* cubic LiPt7 [Fm-3m, no. 225]: AM05 unit cell volume (32 atoms) 462.0 Å³
* cubic Na [Im-3m, no. 229]: SevenNet-l3i5 (machine-learned potential) unit-cell volume (2 atoms) 73.39 Å³
* monoclinic Sc2SbTe3 [Cm, no. 8]: r2SCAN+rVV10 unit cell volume (Z = 24) 4306 Å³
* rutile RuO2: LDA volume of the unit cell (Z = 2) 60.48 Å³
* CuHf2O5 [Pc]: r2SCAN cell volume (80 atoms) 956.8 Å³, volume per atom 11.96 Å³
* As2Te2IBr [P3m1]: r2SCAN+rVV10 unit cell volume 181.7 Å³, number of formula units Z 1, volume per atom 30.28 Å³
* vulcanite CuTe: BEEF-vdW unit cell volume (4 atoms) 98.40 Å³
* hexagonal LaGa2 [P6/mmm, no. 191]: r2SCAN+SOC volume of the unit cell (Z = 1) 71.73 Å³
* orthorhombic Cd2BeO3 [Cmc2_1, no. 36]: r2SCAN conventional cell volume 289.2 Å³, number of atoms in the cell 24
* rhombohedral RbIO3 [R3m, no. 160]: SevenNet-0+D3(BJ) (machine-learned potential) unit cell volume (hexagonal axes, 15 atoms) 281.5 Å³, volume per atom 18.77 Å³
* tetragonal Cs3FeO4 [I4/mmm, no. 139]: MACE-MPA-0 (machine-learned potential) conventional cell volume (16 atoms) 370.0 Å³, volume per atom 23.12 Å³
* triclinic Zn3CdO2SeS [P1, no. 1]: r2SCAN conventional cell volume (8 atoms) 135.4 Å³
* hexagonal Ru2OsCu [P-6m2, no. 187]: r2SCAN volume of the conventional unit cell 266.2 Å³, number of atoms in the cell 20
* tetragonal Li2InAlSn2 [P-4m2, no. 115]: r2SCAN cell volume 141.4 Å³, number of formula units Z 1, volume per atom 23.56 Å³
* monoclinic NaBa2ScO2(O2)2 [C2, no. 5]: r2SCAN unit cell volume 293.6 Å³, number of formula units Z 2, volume per atom 14.68 Å³
* Ca2PdAu [P21/m]: r2SCAN unit-cell volume (8 atoms) 193.8 Å³
* MnAl [Pm-3m]: rSCAN (remark: doubtful) unit cell volume (Z = 1) 27.67 Å³
* tetragonal MoW3Se12 [P4, no. 75]: GFN1-xTB (tight binding) unit cell volume 417.7 Å³, number of formula units Z 1
* tetragonal SrCeHg2 [P4/mmm, no. 123]: PBEsol cell volume V (Z = 1) 111.8 Å³
* monoclinic NbMoAs2 [Pc, no. 7]: HSE06 volume of the conventional unit cell 131.8 Å³, number of atoms in the cell 8
* tetragonal Sc8PtIn23 [P4/mmm, no. 123]: r2SCAN unit cell volume 708.2 Å³, number of atoms in the cell 32
* RhSBr [Pmmn]: rev-vdW-DF2 unit cell volume 131.1 Å³, number of atoms in the cell 6
* monoclinic InSi18As6 [C2/m, no. 12]: r2SCAN unit-cell volume 1167 Å³, number of atoms in the cell 50
* CeIr2Si2 [I4/mmm]: r2SCAN cell volume (10 atoms) 170.0 Å³